Computed values

crystal  symmetry  method  bulk modulus [GPa]
HgGeS  No. 59  r2SCAN+rVV10  23
Nd3Ni6Ga2  No. 229  r2SCAN meta-GGA  97